{"formula": "C14H8Ag2N8", "sg": "P-1", "case": "electron carriers", "xc": "HSE06 with spin–orbit coupling", "thermoelectric power (TEP) at 900 K with doping of 1e+18 per cubic centimetre [μV/K]": -686, "thermoelectric power (TEP) at 900 K with doping of 1e+19 per cubic centimetre [μV/K]": -488, "thermoelectric power (TEP) at 900 K with doping of 1e+20 per cubic centimetre [μV/K]": -291, "thermoelectric power (TEP) at 900 K with doping of 1e+21 per cubic centimetre [μV/K]": -100}
{"formula": "Cu2ZnSnTe3Se", "sg": "Cm", "case": "electron carriers", "xc": "HSE06 with spin–orbit coupling", "thermoelectric power (TEP) at 900 K with doping of 1e+18 per cubic centimetre [μV/K]": -95, "thermoelectric power (TEP) at 900 K with doping of 1e+19 per cubic centimetre [μV/K]": -208, "thermoelectric power (TEP) at 900 K with doping of 1e+20 per cubic centimetre [μV/K]": -142}